Calculated properties

compound	symmetry	functional	result
monoclinic Fe2Ca2Ge2N	C2/m, #12	DFT-PBEsol	unit-cell volume 222.6 Å³; number of formula units Z 2; volume per atom 15.90 Å³
trigonal ZnCdSSe	P3m1, #156	DFT (LDA)	unit-cell volume 274.5 Å³; number of atoms in the cell 12
triclinic TlC3H2Se	P-1, #2	DFT-r2SCAN	unit-cell volume (Z = 4) 441.0 Å³
Mn2TeSe	R-3m	PET-OMat-S (machine-learned potential)	unit-cell volume (hexagonal axes) 259.5 Å³; number of formula units Z 3